{"compound": "YFe₄P₂", "space_group": "P4₂/mnm", "method": "r²SCAN", "total magnetic moment [μB per formula unit]": 10.30}
{"compound": "Sr₂MnCoO₆", "space_group": "P4/mmm", "method": "WC", "remark": "other calculations of this phase find no net moment", "total spin moment [μB/formula unit]": 5.31}
{"compound": "Ca₃WInAs₅", "space_group": "P1", "method": "r²SCAN", "net moment per formula unit [μB]": 0.00}
{"compound": "HfPdAuIn", "space_group": "F4̄3m", "method": "r²SCAN", "magnetic moment per formula unit [μB]": 0.00}
{"compound": "LaRuF₇", "space_group": "P2/c", "method": "r2SCAN+rVV10", "remark": "the magnetic order is undecided", "net moment [μB/formula unit]": 0.00}
{"compound": "AuGa₄S₇", "space_group": "Pmn2₁", "method": "r2SCAN+rVV10", "magnetic moment per formula unit [μB]": 0.00}
{"compound": "CoGaS₃", "space_group": "R3m", "method": "r2SCAN+rVV10", "net moment [μB/formula unit]": 0.00}
{"compound": "Rb₄ScCr₂F₁₂", "space_group": "Imma", "method": "r2SCAN+U", "net magnetic moment [μB/formula unit]": 0.00}